DFT (LDA) predicts that a (1 1 0)-oriented surface of GaAuTe3 [P-1, no. 2] (slab thickness = 13.3 Å) (remark: doubtful: it includes the strain energy of another functional's geometry) has a surface formation energy of 0.5 J m-2.
DFT-r2SCAN predicts that a (0 1 0)-oriented surface of orthorhombic InAgSe2 (slab thickness = 12.8 Å) has a surface formation energy of 0.3 J m-2.
r2SCAN+rVV10 predicts that a (01-18)-oriented surface of Bi2SeS2 [R3m, no. 160] has a surface formation energy of 0.4 J m-2.
DFT-PBEsol gives a (1 0 0)-oriented surface of Zr2CSi [Pmn21, no. 31] (slab thickness = 6.4 Å) a surface formation energy of 1.9 J m-2.
DFT-r2SCAN gives the (1-10) surface of LuWO4Cl [P-1] (remark: perhaps lowered by a distortion) a surface formation energy of 0.5 J m-2.
DFT-r2SCAN gives a (1 1 0)-oriented surface of Zr2Hf3CN4 [I4/mmm, no. 139] (slab thickness = 6.8 Å) (remark: doubtful: it includes the strain energy of another functional's geometry) a surface formation energy of 1.6 J m-2.
DFT-r2SCAN gives a (0 0 1)-oriented surface of Ruddlesden-Popper ZrBa2O4 [I4/mmm, no. 139] a surface formation energy of 0.6 J m-2.
DFT-r2SCAN predicts that the (001) surface of BeCdZn2P4 [P21] has a surface formation energy of 0.7 J m-2.
DFT-r2SCAN predicts that a (1 1 0)-oriented surface of Hf2Sc3Si4 [P41212, no. 92] (Sc5Si4-terminated, with 2 Si beneath) has a surface formation energy of 1.6 J m-2.
r2SCAN+rVV10 predicts that a (0 0 1)-oriented surface of NdSb3Te6 [P21/m, no. 11] has a surface formation energy of 0.3 J m-2.
DFT-r2SCAN gives the (101) surface of Co3AlSi5 [Imm2] (no spin) a surface formation energy of 1.7 J m-2.
DFT-r2SCAN gives a (0 0 1)-oriented surface of Ni3Ti7 [P4/mmm, no. 123] (non-spin-polarized) a surface formation energy of 2.1 J m-2.
DFT-r2SCAN gives a (1 1 0)-oriented surface of Bi4O7 [P-1, no. 2] (Bi-terminated, with O beneath) a surface formation energy of 0.5 J m-2.
DFT-r2SCAN predicts that the (0001) surface of In2Ti4N5 [R-3m] has a surface formation energy of 0.3 J m-2.
rVV10 gives the (0001) surface of Li2ZnSi [P63/mmc] (8.1 Å film) a surface formation energy of 0.5 J m-2.
LDA+U gives the (100) surface of AgCo2NiF8 [Cmmm] (9.9 Å film) (remark: not the ground state; doubtful: it includes the strain energy of another functional's geometry) a surface formation energy of 1.0 J m-2.
DFT-r2SCAN gives a (1 0 0)-oriented surface of Zr2Ti3C2N3 [C2/m, no. 12] (slab thickness = 4.5 Å) a surface formation energy of 3.9 J m-2.
r2SCAN+rVV10 predicts that a (3 1 0)-oriented surface of Bi2InAu3 [Cmcm, no. 63] has a surface formation energy of 0.7 J m-2.
DFT-r2SCAN gives a (1 1 0)-oriented surface of Al4BaSb2O12 [I4/m, no. 87] (terminated by a half layer of Ba, with 3 O beneath) a surface formation energy of 1.1 J m-2.
r2SCAN+rVV10 predicts that the (11-1) surface of CdZn2I6 [Pc] has a surface formation energy of 0.1 J m-2.
DFT-r2SCAN gives a (1 1 2)-oriented surface of Sn3In3Mg2 [Pmmm, no. 47] (Sn3In3Mg2-terminated, with Sn3In3Mg2 beneath) a surface formation energy of 0.4 J m-2.
MACE-MPA-0 (machine-learned potential) gives a (0001)-oriented surface of Sn2Ta [P6222, no. 180] (slab thickness = 7.4 Å) a surface formation energy of 1.0 J m-2.
r2SCAN+rVV10 predicts that the (201) surface of CaTh3N4 [Cmmm] has a surface formation energy of 1.2 J m-2.
DFT-r2SCAN predicts that a (1 1 0)-oriented surface of PbNi6Y12 [Im-3, no. 204] (terminated by a half layer of Pb, with YNi beneath) has a surface formation energy of 1.1 J m-2.
DFT-HSE06 predicts that a (1 1 0)-oriented surface of AlAuTi [F-43m, no. 216] (slab thickness = 10.7 Å) (remark: doubtful: it includes the strain energy of another functional's geometry) has a surface formation energy of 2.0 J m-2.
Experiment gives GaP (zinc-blende, F-43m) a surface energy of 1.9 J/m² ((110) face). DFT-r2SCAN predicts that a (10-10)-oriented surface of 6H-GaP has a surface formation energy of 1.0 J m-2.
DFT-r2SCAN predicts that a (10-17)-oriented surface of SrHfB2O6 [R-3, no. 148] (remark: perhaps lowered by a distortion) has a surface formation energy of 0.8 J m-2.
DFT-r2SCAN predicts that a (1 0 0)-oriented surface of Ac2SrO4 [I-42d, no. 122] has a surface formation energy of 0.8 J m-2.
DFT-r2SCAN gives a (10-11)-oriented surface of Ni3SrGe2 [P63/mmc, no. 194] (terminated by a half layer of Ni, with Ge beneath) a surface formation energy of 1.5 J m-2.
r2SCAN+U predicts that the (0001) surface of BaCe(CO3)2F [R-3m] (ending in half a plane of Ba over F) has a surface formation energy of 0.7 J m-2.
DFT-r2SCAN gives a (1 0 -3)-oriented surface of V2Ni6O9 [C2/m, no. 12] a surface formation energy of 1.1 J m-2.
r2SCAN+rVV10 gives the (101) surface of AgAlTeSe [I212121] a surface formation energy of 0.5 J m-2.